formula	symmetry	method	result
NiCoMnF6	Cmmm	r²SCAN+U	unit cell volume (36 atoms) 432.4 Å³
AlBP2	R3m	PET-OMat-S+D3(BJ) (machine-learned potential)	unit cell volume (hexagonal axes) 188.0 Å³; number of formula units Z 3; volume per atom 15.67 Å³
Pd5IrTe12	C2/m	r²SCAN+rVV10	unit cell volume 921.2 Å³; number of formula units Z 2
A15 Mo3Ge	-	rMS-RPBEl	unit cell volume 120.0 Å³; number of atoms in the cell 8
Bi4P2Se3	P-3m1	HSE06+D3	unit cell volume 241.8 Å³; number of atoms in the cell 9
SrPd2GeP	I4mm	SevenNet-l3i5 (machine-learned potential)	unit cell volume 191.8 Å³; number of formula units Z 2
MgI2	R-3m	PET-MAD-S 1.6+D3(BJ) (machine-learned potential)	unit cell volume (hexagonal axes, 9 atoms) 305.1 Å³
Cu2PbO2	C2/c	LDA	unit cell volume 277.4 Å³; number of formula units Z 4
Hf2CN	P-3m1	SevenNet-0 (machine-learned potential)	unit cell volume 48.53 Å³; number of atoms in the cell 4
InCr2BS6	Pna21	r²SCAN+rVV10	unit cell volume (Z = 4) 708.8 Å³
CrIr3	P63/mmc	PBEsol	unit cell volume 106.9 Å³; number of atoms in the cell 8
BaSr3Zn4In4	Pm	PET-OMAD-S (machine-learned potential)	unit cell volume 314.9 Å³; number of formula units Z 1
Mg2PN3	Cmc21	PET-OMAD-S (machine-learned potential)	unit cell volume (24 atoms) 260.2 Å³
Mg2ZnO3	P-3m1	optB88-vdW	unit cell volume (6 atoms) 58.74 Å³
K2Li4AsSb	Pmm2	PBEsol+D3(BJ)	unit cell volume 182.7 Å³; number of atoms in the cell 8
PtPd3Cu3	R-3	SevenNet-l3i5 (machine-learned potential)	unit cell volume (hexagonal axes) 582.9 Å³; number of atoms in the cell 42; volume per atom 13.88 Å³
Gd2B	R-3m	SOGGA	unit cell volume (hexagonal axes) 220.0 Å³; number of formula units Z 3
MgSr	Pm-3m	HSE12+SOC	unit cell volume 75.01 Å³; number of atoms in the cell 2; volume per atom 37.51 Å³
Ag4SiCO6	Pm	PBEsol	unit cell volume (Z = 1) 148.5 Å³
ZrTe	P-6m2	PET-OMAD-S (machine-learned potential)	unit cell volume 46.80 Å³; number of atoms in the cell 2
Sr2LaTaO6	C2/m	MACE-MPA-0 (machine-learned potential)	unit cell volume 311.2 Å³; number of atoms in the cell 20; volume per atom 15.56 Å³
MgZr	P-3m1	r²SCAN	unit cell volume 93.16 Å³; number of atoms in the cell 4
silica (SiO2)	Cc	non-SCC DFTB (tight binding)	unit cell volume (Z = 8) 343.0 Å³; volume per atom 14.29 Å³
Sr5CaNi3Si9	Amm2	PBEsol	unit cell volume 750.2 Å³; number of formula units Z 2